1. AgSn (P-3m1), constrained to the AgAl lattice: r2SCAN (remark: without LO-TO splitting) highest zone-center phonon frequency 256 cm-1
2. GeSi2 (I-4m2): PBEsol (remark: doubtful) lattice thermal conductivity along the c axis at 300 K 45.72 W/(m K)
3. S4O5F8 (P1): PBE+D3 volume 16.7 Å³/atom
4. PbCuSF (P4/nmm): r²SCAN+rVV10 density 7.95 g/cm³, energy above competing phases 6 meV/atom, cohesive energy 4.02 eV/atom